The tantalum self-interstitial in corundum-type Ta2Mg4O9 was studied in r2SCAN with HSE06 band edges (remark: further charges may be stable), where its transition level above valence band (+4/+3) equals 3.64 eV, its transition level below conduction band (+4/+3) equals 2.31 eV, its transition level above valence band (+3/+2) equals 4.03 eV and its transition level below conduction band (+3/+2) equals 1.92 eV.